{"formula": "Zn2PbBi", "sg": "No. 6", "xc": "GGA-PBE", "unit cell volume (4 atoms) [Å³]": 97.78}
{"formula": "Pb2TeS", "sg": "No. 123", "xc": "SCAN", "unit cell volume [Å³]": 122.3, "number of formula units Z": 1, "volume per atom [Å³]": 30.56}
{"formula": "Na2HgF4", "sg": "Pnma", "xc": "r²SCAN", "unit cell volume [Å³]": 374.1, "number of atoms in the cell": 28}
{"formula": "L12 YPt3", "sg": "Pm-3m", "xc": "r2SCAN+D3", "unit cell volume (4 atoms) [Å³]": 67.64, "volume per atom [Å³]": 16.91}
{"formula": "K2CoIrS4", "sg": "No. 10", "xc": "r2SCAN+rVV10", "unit cell volume [Å³]": 151.5, "number of atoms in the cell": 8}
{"formula": "TiZrN2", "sg": "No. 187", "xc": "GGA-PBE", "unit cell volume [Å³]": 43.56, "number of formula units Z": 1, "volume per atom [Å³]": 10.89}
{"formula": "Mn3SnGe2", "sg": "No. 191", "xc": "SevenNet-0 (machine-learned potential)", "unit cell volume (6 atoms) [Å³]": 98.50, "volume per atom [Å³]": 16.42}
{"formula": "Si2Al3", "sg": "No. 166", "xc": "SevenNet-0 (machine-learned potential)", "unit cell volume (hexagonal axes) [Å³]": 232.7, "number of atoms in the cell": 15, "volume per atom [Å³]": 15.51}
{"formula": "LaSH", "sg": "No. 187", "xc": "r²SCAN", "unit cell volume (Z = 1) [Å³]": 55.21}
{"formula": "rock salt LaN", "xc": "GGA-PBE", "unit cell volume [Å³]": 149.8, "number of atoms in the cell": 8}
{"formula": "Ba2SnBi2", "sg": "No. 36", "xc": "r²SCAN", "unit cell volume [Å³]": 811.1, "number of formula units Z": 4}
{"formula": "Ca3GdCuPd11O16", "sg": "No. 8", "xc": "r²SCAN", "unit cell volume (Z = 2) [Å³]": 766.1}
{"formula": "In2S3", "sg": "No. 169", "xc": "GGA-PBEsol", "unit cell volume (Z = 6) [Å³]": 770.2}
{"formula": "GaSBr", "sg": "No. 156", "xc": "r2SCAN+rVV10", "unit cell volume (3 atoms) [Å³]": 74.52}
{"formula": "HfPd4Sn3", "sg": "No. 166", "xc": "r²SCAN", "unit cell volume (hexagonal axes, 24 atoms) [Å³]": 446.0}
{"formula": "Bi", "sg": "I-43d", "xc": "r2SCAN+rVV10", "unit cell volume [Å³]": 377.0, "number of atoms in the cell": 12, "volume per atom [Å³]": 31.42}